When Sr7Sn(BO3)6 (R-3, #148) is calculated with r²SCAN, the computed direct band gap is 4.63 eV.

When Rb3LuH6 (P2_1/c, #14) is calculated with HSE, the computed direct band gap is 4.17 eV, the computed Eg^SOC is 4.08 eV, the calculated density is 3.33 g/cm3 and the formation energy with respect to competing phases is 59 meV/atom.

We ran HSE on LuBi2O4I (P4/mmm, #123) and found that its computed direct band gap is 2.75 eV and its computed Eg^SOC is 1.78 eV.

We ran HSE on K2MnUTe4 (P2/m) and found that its computed direct band gap is 1.38 eV.

We ran HSE on C16H26Cl4N2O8Pt (P-1) and found that its computed direct band gap is 3.71 eV, its computed Eg^SOC is 3.50 eV and its computed min. direct gap (incl. SOC) is 3.50 eV.

We ran HSE on Rb3AgS2 (R-3c, #167) and found that its computed direct band gap is 3.18 eV and its computed Eg^SOC is 3.15 eV.

When ZrV4S8 (P6_3/mmc, #194) is calculated with r²SCAN, the computed direct band gap is 0.39 eV.

We ran r2SCAN+rVV10 on C10H24AlNO (P-1, #2) and found that its computed direct band gap is 4.60 eV.

We ran HSE06+D3 on ordered AlSb0.5As0.5 (I-42d, #122) and found that its computed direct band gap is 1.77 eV, its computed Eg^SOC is 1.62 eV, its calculated density is 4.17 g/cm3 and its formation energy with respect to competing phases is 17 meV/atom.

We ran r2SCAN+U on Co2O3 (R-3c) and found that its computed direct band gap is 2.43 eV.

We ran HSE on Ba2SnO2Se2 (I4/mmm, #139) and found that its computed direct band gap is 0.98 eV, its computed Eg^SOC is 0.82 eV and its computed min. direct gap (incl. SOC) is 0.82 eV.

When orthorhombic Ba2SiO4 (r2SCAN-optimized structure) is calculated with HSE, the computed direct band gap is 6.42 eV.